| Formula | Symmetry | Theory | γ [mJ/(mol K²)] |
|---|---|---|---|
| Y2NbRu3 | P6_3/mmc, #194 | PBEsol with the coupling to phonons | 21.56 |
| LiSn3Se4 | Pm-3m, #221 | PBEsol with the coupling to phonons | 10.38 |
| SrCuSi | P-6m2, #187 | PBEsol with the coupling to phonons | 5.25 |
| ThRh4Si6 | P-6m2, #187 | PBEsol with the coupling to phonons | 13.18 |
| LuScS2 | I4_1/amd, #141 | PBEsol with the coupling to phonons | 8.07 |
| BaIr2As2 | I4/mmm | PBEsol with the coupling to phonons | 11.46 |
| YCuSn | P6_3mc, #186 | PBEsol with the coupling to phonons | 1.06 |
| Pd3Pb2Se2 | R-3m | PBEsol with the coupling to phonons | 16.20 |
| LuIn2 | P6/mmm, #191 | PBEsol with the coupling to phonons | 3.80 |
| BaMg2PdPt | I4mm, #107 | PBEsol with the coupling to phonons | 5.61 |
| B2 YbTl | - | PBEsol with the coupling to phonons | 4.21 |
| LaAuSb2 | P4/nmm, #129 | PBEsol with the coupling to phonons | 6.63 |
| CuAl2-type AgIn2 | - | PBEsol with the coupling to phonons | 4.30 |
| SrCaAl2Ge2 | P-6m2, #187 | PBEsol with the coupling to phonons | 5.76 |
| CaYRh4 | F-43m, #216 | PBEsol with the coupling to phonons | 13.68 |
| Hf4PdAl | I422 | PBEsol with the coupling to phonons | 33.31 |
| Ra5Ba | Cmmm, #65 | PBEsol with the coupling to phonons | 18.94 |
| SrLa5Cd2 | P4/mmm, #123 | PBEsol with the coupling to phonons | 53.41 |
| Nb2Se | P4/nmm, #129 | PBEsol with the coupling to phonons | 7.82 |
| CaNiGeH | P4/nmm, #129 | PBEsol with the coupling to phonons | 4.39 |
| NbBe5 | P6/mmm, #191 | PBEsol with the coupling to phonons | 7.93 |
| Li2SnGe | P4/mmm | PBEsol with the coupling to phonons | 4.62 |
| Ra2Pt | P-3m1, #164 | PBEsol with the coupling to phonons | 3.02 |
| CaAlSiH | P4/nmm, #129 | PBEsol with the coupling to phonons | 1.02 |